{"compound": "bcc W", "method": "SCAN", "volume of the unit cell [Å³]": 30.94, "number of atoms in the cell": 2, "volume per atom [Å³]": 15.47}
{"compound": "Ti2Cu12AlNi", "space_group": "Fmm2", "method": "r2SCAN", "cell volume V (64 atoms) [Å³]": 777.0}
{"compound": "NaFeCr2O8", "space_group": "C2/m", "method": "PBEsol", "cell volume (Z = 2) [Å³]": 322.4, "volume per atom [Å³]": 13.43}
{"compound": "TaSi3C2Ge2", "space_group": "P3m1", "method": "PBEsol", "cell volume V (Z = 1) [Å³]": 113.4, "volume per atom [Å³]": 14.17}